Simulation summary

[r2SCAN meta-GGA] tetragonal Ag2AuGa (P4/mmm): theoretical band gap with spin-orbit coupling = 0.00 eV
[PET-OMAD-S (machine-learned potential)] trigonal Hf6CNO (P312): lowest optical phonon at the zone centre (negative if imaginary) = 93.52 cm⁻¹
[r2SCAN meta-GGA] Ti4In5Al (P4/m): mean Bader basin volume (Ti) = 13.8 Å³, mean Bader basin volume (In) = 23.8 Å³, mean Bader basin volume (Al) = 17.5 Å³
[r2SCAN meta-GGA] trigonal SrSiTaVO8 (P3): volume = 14 Å³/atom
[r2SCAN+rVV10] rhombohedral MgGa2Te4 (R-3m): vibrational free energy (50 K) = 23 meV/atom, vibrational free energy (100 K) = 17 meV/atom, vibrational free energy (200 K) = -9 meV/atom, vibrational free energy (298 K) = -47 meV/atom, vibrational free energy (600 K) = -205 meV/atom, vibrational free energy (1000 K) = -475 meV/atom
[r2SCAN meta-GGA] rhombohedral Fe4CoAl2 (R-3m): net moment = 1.6 μB/atom
[GGA-PBEsol] tetragonal Ga2AsSb (P-4m2): lowest optical phonon at the zone centre (negative if imaginary) = 45.14 cm⁻¹, mean lattice thermal conductivity at 300 K = 17.23 W/(m K), lattice thermal conductivity across the c axis at 300 K = 18.10 W/(m K), lattice thermal conductivity along the c axis at 300 K = 15.49 W/(m K), mean lattice thermal conductivity at 300 K with a single isotope of each element = 17.52 W/(m K)
[HSE06 + SOC] clinopyroxene CaZnGe2O6 (C2/c), electron carriers: highest power factor over relaxation time (300 K) = 2.5 ×10¹⁰ W/(m K² s), highest power factor over relaxation time (600 K) = 6.9 ×10¹⁰ W/(m K² s), highest power factor over relaxation time (900 K) = 12 ×10¹⁰ W/(m K² s)
[r2SCAN meta-GGA] monoclinic Y2PtZn2 (C2/m): interband ε2 (3 eV) = 8.6, interband ε2 (5 eV) = 5.8
[r2SCAN meta-GGA] HfO2–Ba3Al interface (remark: a learned potential made the glass; this method failed a lab check: effective work function on HfO₂): effective work function = 3.20 eV
[r2SCAN + SOC] triclinic Cd(H2PO3)2·H2O (P-1), valence-band holes: highest power factor over relaxation time (300 K) = 9.0 ×10¹⁰ W/(m K² s), highest power factor over relaxation time (600 K) = 13 ×10¹⁰ W/(m K² s), highest power factor over relaxation time (900 K) = 15 ×10¹⁰ W/(m K² s)
[r2SCAN+U] monoclinic MnAsO4 (P21/c): bulk over shear modulus = 1.60, longitudinal sound speed = 5.50 km/s, transverse sound speed = 3.21 km/s, mean sound speed = 3.56 km/s, Debye temperature = 463 K, minimum lattice thermal conductivity = 1.3 W/(m K)
[r2SCAN meta-GGA] orthorhombic Ta2AuAl (Pmmm): interband ε2 (3 eV) = 19, interband ε2 (5 eV) = 8.2
[HSE06 hybrid DFT] monoclinic In2Al3As5 (010) surface (Cm), 4.1 Å thick: surface electron affinity = 3.4 eV
[HSE06 hybrid DFT] hexagonal Sn2S (P63/mmc): volume = 24 Å³/atom
[r2SCAN+rVV10] hexagonal CaGa2Sb2 (P63/mmc): mean Bader charge (Ca) = 1.41 e, mean Bader charge (Ga) = 0.31 e, mean Bader charge (Sb) = -1.02 e